First-principles data

Rh2NbZr2 (Immm) / PET-OMat-S (machine-learned potential) / volume of the unit cell (10 atoms) 190.9 Å³
2H-copper indium oxide / PBE+D2 / volume of the unit cell (Z = 2) 111.1 Å³
Pt4CaGe2 (P42/mnm) / DFT (r2SCAN) / volume of the unit cell (Z = 2) 241.6 Å³
Sn2CdMgP4 (I-4) / hybrid DFT (HSE06) / volume of the unit cell 403.2 Å³ / number of atoms in the cell 16
Ag3AsO3 (R3c) / MACE-MPA-0 (machine-learned potential) / volume of the unit cell (hexagonal axes) 617.4 Å³ / number of atoms in the cell 42
Mg4ZnO5 (I4/m) / rigid-ion Morse (force field) / volume of the unit cell 188.6 Å³ / number of formula units Z 2
Ti2CrO6 (P-31m) / r2SCAN+U+rVV10 / volume of the unit cell (9 atoms) 89.10 Å³
WO3 (tungsten(VI) oxide) (P21/c) / PET-OMAD-S (machine-learned potential) / volume of the unit cell (16 atoms) 219.4 Å³
Sn2ZrSiO8 (C2/m) / DFT (PBE) / volume of the unit cell 274.8 Å³ / number of atoms in the cell 24 / volume per atom 11.45 Å³
monoclinic HfO2 (P21/c) / PBE+D3(BJ) / volume of the unit cell 139.5 Å³ / number of formula units Z 4
Ag7Yb2 (Cmcm) / DFT (r2SCAN) / volume of the unit cell 723.6 Å³ / number of formula units Z 4 / volume per atom 20.10 Å³
GeSiO4 (Ima2) / rigid-ion Morse (force field) / volume of the unit cell 508.2 Å³ / number of formula units Z 4